ZnNiGaO4 (space group C2/c) by r2SCAN+U -> vibrational entropy (50 K) 4.2 J/(mol K), vibrational entropy (100 K) 23.1 J/(mol K), vibrational entropy (200 K) 72.1 J/(mol K), vibrational entropy (298 K) 118.3 J/(mol K), vibrational entropy (600 K) 221.9 J/(mol K), vibrational entropy (1000 K) 306.6 J/(mol K)
hexagonal FeV3Hf2 (space group P63/mmc) by PBEsol+DMFT -> electronic heat capacity coefficient γ 14.742 mJ/(mol K²)
Ca2Pd5Ga2Al (space group P4/mbm) by r2SCAN -> energy above hull 86 meV/atom, cohesive energy 4.14 eV/atom, states at Fermi level 0.31 per eV per atom, unenhanced Sommerfeld coefficient 7.4 mJ/(mol K²), density 7.42 g/cm³
a-Co0.6Y0.22Fe0.18 by r2SCAN (remark: a learned potential made the glass) -> vibrational entropy at 300 K 4.04 k_B per atom, zero-point energy 31.2 meV/atom
monoclinic Au6Mg5Ca (space group P2/m) by r2SCAN -> energy above hull 29 meV/atom, cohesive energy 3.22 eV/atom, states at Fermi level 0.28 per eV per atom, unenhanced Sommerfeld coefficient 8.0 mJ/(mol K²), density 10.02 g/cm³, formation energy with spin-orbit coupling -0.626 eV/atom
anti-Th3P4-type La4Sb3 by r2SCAN+rVV10 -> vibrational entropy (50 K) 56.7 J/(mol K), vibrational entropy (100 K) 143.5 J/(mol K), vibrational entropy (200 K) 253.4 J/(mol K), vibrational entropy (298 K) 321.3 J/(mol K), vibrational entropy (600 K) 441.7 J/(mol K), vibrational entropy (1000 K) 530.6 J/(mol K)
monoclinic Al6Ga5Zn (space group C2/m) by r2SCAN -> energy above hull 82 meV/atom, cohesive energy 3.02 eV/atom, states at Fermi level 0.36 per eV per atom, unenhanced Sommerfeld coefficient 10.1 mJ/(mol K²), density 4.89 g/cm³
tetragonal CuTi10Sb5 (space group I422) by r2SCAN -> energy above hull 0.0 meV/atom, cohesive energy 4.51 eV/atom, states at Fermi level 0.66 per eV per atom, unenhanced Sommerfeld coefficient 25.0 mJ/(mol K²), density 6.68 g/cm³, formation energy with spin-orbit coupling -0.545 eV/atom
monoclinic InAu4Ag5 (space group C2/m) by r2SCAN -> energy above hull 13 meV/atom, cohesive energy 3.14 eV/atom, states at Fermi level 0.25 per eV per atom, unenhanced Sommerfeld coefficient 5.8 mJ/(mol K²), density 13.48 g/cm³, formation energy with spin-orbit coupling -0.095 eV/atom
monoclinic Al3AgMg (space group P21/m) by r2SCAN -> energy above hull 78 meV/atom, cohesive energy 3.09 eV/atom, states at Fermi level 0.28 per eV per atom, unenhanced Sommerfeld coefficient 3.30 mJ/(mol K²), density 3.94 g/cm³
Hf3ZnO (space group Cmcm) by r2SCAN, harmonic -> ratio of the lowest phonon gap's upper edge to its lower (1 if there is no gap) by r2SCAN 1.06, zero-point energy by r2SCAN 34.6 meV per atom, vibrational entropy at 298 K by r2SCAN 165.0 J/(mol K)
trigonal Zr3HfN2 (space group P-3m1) by r2SCAN -> energy above hull 29 meV/atom, cohesive energy 6.85 eV/atom, states at Fermi level 0.68 per eV per atom, unenhanced Sommerfeld coefficient 9.66 mJ/(mol K²), density 8.24 g/cm³, formation energy with spin-orbit coupling -1.347 eV/atom